DFT results

TiPd3Cu (Cmcm) / DFT-r2SCAN / σ$_{abs}$/V for a small spherical nanoparticle in water at λ = 400–700 nm 9.1 μm²/μm³ / σ$_{abs}$/V for a small spherical nanoparticle in water at λ = 700–1350 nm 3.5 μm²/μm³
Fe$_2$WV (P4/mmm, #123) / DFT-r2SCAN / σ$_{abs}$/V for a small spherical nanoparticle in water at λ = 400–700 nm 12 μm²/μm³ / σ$_{abs}$/V for a small spherical nanoparticle in water at λ = 700–1350 nm 3.9 μm²/μm³
Bi$_3$Ni$_2$Te (C2/m, #12) / DFT-r2SCAN / σ$_{abs}$/V for a small spherical nanoparticle in water at λ = 400–700 nm 13 μm²/μm³ / σ$_{abs}$/V for a small spherical nanoparticle in water at λ = 700–1350 nm 4.6 μm²/μm³
Ga$_2$PdCaGe (Imm2, #44) / DFT-r2SCAN / σ$_{abs}$/V for a small spherical nanoparticle in water at λ = 400–700 nm 13 μm²/μm³ / σ$_{abs}$/V for a small spherical nanoparticle in water at λ = 700–1350 nm 7.2 μm²/μm³
Ca2Ga3Al (Cm) / DFT-r2SCAN / σ$_{abs}$/V for a small spherical nanoparticle in water at λ = 400–700 nm 10 μm²/μm³ / σ$_{abs}$/V for a small spherical nanoparticle in water at λ = 700–1350 nm 4.1 μm²/μm³
PtMg$_3$Y$_3$Ge$_2$ (P$\bar{6}$2m, #189) / DFT-r2SCAN / σ$_{abs}$/V for a small spherical nanoparticle in water at λ = 400–700 nm 14 μm²/μm³ / σ$_{abs}$/V for a small spherical nanoparticle in water at λ = 700–1350 nm 5.3 μm²/μm³
Zn$_3$NiSc (Pm$\bar{3}$m, #221) / DFT-r2SCAN / σ$_{abs}$/V for a small spherical nanoparticle in water at λ = 400–700 nm 22 μm²/μm³ / σ$_{abs}$/V for a small spherical nanoparticle in water at λ = 700–1350 nm 4.4 μm²/μm³
NbFe4Al (F-43m) / DFT-r2SCAN / σ$_{abs}$/V for a small spherical nanoparticle in water at λ = 400–700 nm 12 μm²/μm³ / σ$_{abs}$/V for a small spherical nanoparticle in water at λ = 700–1350 nm 3.8 μm²/μm³
LuNiZn4 (P-6m2) / DFT-r2SCAN / σ$_{abs}$/V for a small spherical nanoparticle in water at λ = 400–700 nm 19 μm²/μm³ / σ$_{abs}$/V for a small spherical nanoparticle in water at λ = 700–1350 nm 6.7 μm²/μm³
Ti$_2$HfB$_6$ (P6/mmm, #191) / DFT-r2SCAN / σ$_{abs}$/V for a small spherical nanoparticle in water at λ = 400–700 nm 15 μm²/μm³ / σ$_{abs}$/V for a small spherical nanoparticle in water at λ = 700–1350 nm 4.4 μm²/μm³
Ga$_8$Cu$_4$Yb (I4/mmm, #139) / DFT-r2SCAN / σ$_{abs}$/V for a small spherical nanoparticle in water at λ = 400–700 nm 8.3 μm²/μm³ / σ$_{abs}$/V for a small spherical nanoparticle in water at λ = 700–1350 nm 2.6 μm²/μm³
NbLi$_2$O$_3$ (Immm, #71) / DFT-r2SCAN / σ$_{abs}$/V for a small spherical nanoparticle in water at λ = 400–700 nm 18 μm²/μm³ / σ$_{abs}$/V for a small spherical nanoparticle in water at λ = 700–1350 nm 13 μm²/μm³
PrCu4Al8 (I4/mmm) / DFT-r2SCAN / σ$_{abs}$/V for a small spherical nanoparticle in water at λ = 400–700 nm 9.1 μm²/μm³ / σ$_{abs}$/V for a small spherical nanoparticle in water at λ = 700–1350 nm 3.6 μm²/μm³
Sr2Rh3PtAs4 (P-4m2) / DFT-r2SCAN / σ$_{abs}$/V for a small spherical nanoparticle in water at λ = 400–700 nm 28 μm²/μm³ / σ$_{abs}$/V for a small spherical nanoparticle in water at λ = 700–1350 nm 7.0 μm²/μm³
SnNiLu (Pnma, #62) / DFT-r2SCAN / σ$_{abs}$/V for a small spherical nanoparticle in water at λ = 400–700 nm 17 μm²/μm³ / σ$_{abs}$/V for a small spherical nanoparticle in water at λ = 700–1350 nm 6.6 μm²/μm³
ZrRuGa (P-62m) / DFT-r2SCAN / σ$_{abs}$/V for a small spherical nanoparticle in water at λ = 400–700 nm 9.8 μm²/μm³ / σ$_{abs}$/V for a small spherical nanoparticle in water at λ = 700–1350 nm 2.7 μm²/μm³
BiGa$_2$In$_6$ (C2/m, #12) / DFT-r2SCAN / σ$_{abs}$/V for a small spherical nanoparticle in water at λ = 400–700 nm 5.0 μm²/μm³ / σ$_{abs}$/V for a small spherical nanoparticle in water at λ = 700–1350 nm 1.5 μm²/μm³
Mn2Co4GaAl (P4/mmm) / DFT-r2SCAN / σ$_{abs}$/V for a small spherical nanoparticle in water at λ = 400–700 nm 7.8 μm²/μm³ / σ$_{abs}$/V for a small spherical nanoparticle in water at λ = 700–1350 nm 5.7 μm²/μm³
AgPd$_2$Ba (R$\bar{3}$m, #166) / DFT-r2SCAN / σ$_{abs}$/V for a small spherical nanoparticle in water at λ = 400–700 nm 22 μm²/μm³ / σ$_{abs}$/V for a small spherical nanoparticle in water at λ = 700–1350 nm 7.2 μm²/μm³
ordered TiGa$_{0.5}$Al$_{2.5}$ (Pbam, #55) / DFT-r2SCAN / σ$_{abs}$/V for a small spherical nanoparticle in water at λ = 400–700 nm 14 μm²/μm³ / σ$_{abs}$/V for a small spherical nanoparticle in water at λ = 700–1350 nm 7.8 μm²/μm³
HfIr2Cu (P4/mmm) / DFT-r2SCAN / σ$_{abs}$/V for a small spherical nanoparticle in water at λ = 400–700 nm 9.4 μm²/μm³ / σ$_{abs}$/V for a small spherical nanoparticle in water at λ = 700–1350 nm 4.0 μm²/μm³
HfIn3 (I4/mmm) / DFT-r2SCAN / σ$_{abs}$/V for a small spherical nanoparticle in water at λ = 400–700 nm 7.7 μm²/μm³ / σ$_{abs}$/V for a small spherical nanoparticle in water at λ = 700–1350 nm 3.4 μm²/μm³
BiGaInCa (Pmmm, #47) / r2SCAN+rVV10 / σ$_{abs}$/V for a small spherical nanoparticle in water at λ = 400–700 nm 13 μm²/μm³ / σ$_{abs}$/V for a small spherical nanoparticle in water at λ = 700–1350 nm 2.7 μm²/μm³
CuPd$_{14}$Hf (P4/mmm, #123) / DFT-r2SCAN / σ$_{abs}$/V for a small spherical nanoparticle in water at λ = 400–700 nm 16 μm²/μm³ / σ$_{abs}$/V for a small spherical nanoparticle in water at λ = 700–1350 nm 3.4 μm²/μm³
HfCo2P2 (I4/mmm) / DFT-r2SCAN / σ$_{abs}$/V for a small spherical nanoparticle in water at λ = 400–700 nm 14 μm²/μm³ / σ$_{abs}$/V for a small spherical nanoparticle in water at λ = 700–1350 nm 4.5 μm²/μm³
LaNiAl5 (P4/mmm) / DFT-r2SCAN / σ$_{abs}$/V for a small spherical nanoparticle in water at λ = 400–700 nm 11 μm²/μm³ / σ$_{abs}$/V for a small spherical nanoparticle in water at λ = 700–1350 nm 5.5 μm²/μm³
Al$_8$Mo$_2$W (C2/m, #12) / DFT-r2SCAN / σ$_{abs}$/V for a small spherical nanoparticle in water at λ = 400–700 nm 6.0 μm²/μm³ / σ$_{abs}$/V for a small spherical nanoparticle in water at λ = 700–1350 nm 1.7 μm²/μm³
Au$_5$Sb (P$\bar{6}$2m, #189) / DFT-r2SCAN / σ$_{abs}$/V for a small spherical nanoparticle in water at λ = 400–700 nm 16 μm²/μm³ / σ$_{abs}$/V for a small spherical nanoparticle in water at λ = 700–1350 nm 3.0 μm²/μm³
Pd$_4$TaMg (C2/m, #12) / DFT-r2SCAN / σ$_{abs}$/V for a small spherical nanoparticle in water at λ = 400–700 nm 13 μm²/μm³ / σ$_{abs}$/V for a small spherical nanoparticle in water at λ = 700–1350 nm 5.7 μm²/μm³
Co$_3$MgB$_2$ (P6/mmm, #191) / DFT-r2SCAN / σ$_{abs}$/V for a small spherical nanoparticle in water at λ = 400–700 nm 20 μm²/μm³ / σ$_{abs}$/V for a small spherical nanoparticle in water at λ = 700–1350 nm 6.0 μm²/μm³
Au$_2$NiTa (P4mm, #99) / DFT-r2SCAN / σ$_{abs}$/V for a small spherical nanoparticle in water at λ = 400–700 nm 17 μm²/μm³ / σ$_{abs}$/V for a small spherical nanoparticle in water at λ = 700–1350 nm 3.9 μm²/μm³
ordered In$_{1.5}$Ga$_{0.5}$Sn (Cmmm, #65) / DFT-r2SCAN / σ$_{abs}$/V for a small spherical nanoparticle in water at λ = 400–700 nm 5.7 μm²/μm³ / σ$_{abs}$/V for a small spherical nanoparticle in water at λ = 700–1350 nm 1.9 μm²/μm³